r²SCAN predicts that the Sn₂NiCa(100) surface (space group #63) (Sn2NiCa-terminated, with Sn2NiCa beneath) has a work function of 4.0 eV.

HISS gives the Ni₂CoFe(101̄0) surface (space group #164) (6.4 Å thick layer) a work function of 4.4 eV.

r²SCAN gives the Zr₄MgC₃(0001) surface (space group #166) (Zr-terminated, with C beneath) a work function of 4.6 eV.

r²SCAN gives the Ga₃Ni₂(011̄1) surface (space group #164) (Ga-terminated, with Ni beneath) a work function of 4.5 eV.

r²SCAN gives the (101) surface of YMnRuSi2 (space group I-4m2) (ending in half a plane of Y over Ru) a work function of 3.6 eV.

r²SCAN gives a (001)-oriented film of Ni₃Nb (~14 Å thick, outermost Nb replaced by Sb) a work function of 4.5 eV.

r²SCAN predicts that the Al₃Pd₂U(213̄1) surface (space group #191) has a work function of 4.0 eV.

r²SCAN predicts that the (110) surface of Mg2InGa2 (space group P4/mbm) (ending in Mg over 2 In) has a work function of 3.8 eV.

HSE predicts that the Au₂NiMo(110) surface (space group #99) (5.8 Å thick layer) has a work function of 4.6 eV.

r²SCAN gives the RuTmB₂(100) surface (space group #62) (Ru-terminated, with 2 B beneath) a work function of 4.2 eV.

r2SCAN+rVV10 gives the VBa₂Se₄(001) surface (space group #11) (Ba-terminated, with Se beneath) a work function of 3.1 eV.

HSE gives the Al₃CoSc₂(101̄0) surface (space group #194) (9.1 Å thick layer) a work function of 3.6 eV.